Computed values

compound & space group & functional & result \\
\hline
Cd$_4$Be$_2$STe$_5$ & P3m1, no. 156 & r²SCAN-L & volume of the conventional unit cell 356.0 Å³; number of formula units Z 1 \\
Li$_2$CoNiO$_4$ & I$\bar{4}$m2, no. 119 & MACE-MPA-0 (machine-learned potential) & unit cell volume 143.5 Å³; number of atoms in the cell 16; volume per atom 8.970 Å³ \\
Zn10S6Te3Se & P1 & Stillinger-Weber (force field) & unit cell volume 456.0 Å³; number of atoms in the cell 20 \\
VRuBi & F$\bar{4}$3m, no. 216 & r²SCAN & unit cell volume (Z = 4) 231.0 Å³ \\
CdHgBe$_2$Te$_4$ & P3m1, no. 156 & r²SCAN & unit cell volume 229.8 Å³; number of atoms in the cell 8; volume per atom 28.73 Å³ \\
SiGeO4 & Cc & PBEsol & volume of the conventional unit cell 374.8 Å³; number of atoms in the cell 24; volume per atom 15.62 Å³ \\
Pd$_2$PtGe & P4/mmm, no. 123 & r²SCAN & cell volume (4 atoms) 59.56 Å³; volume per atom 14.89 Å³ \\
Zr$_2$Co & I4/mcm, no. 140 & B3LYP & cell volume V 235.3 Å³; number of formula units Z 4 \\